Heusler Co2VGa / LAK / unit cell volume (Z = 4) 199.5 Å³
Mo3Al4 (I4/mmm) / PET-MAD-S 1.6 (machine-learned potential) / conventional cell volume (Z = 2) 212.7 Å³
orthorhombic intermetallic VGa (Cmmm) / r2SCAN-L / cell volume (4 atoms) 55.19 Å³
AcVO3 (Pm-3m) / r2SCAN meta-GGA / volume of the unit cell (5 atoms) 62.15 Å³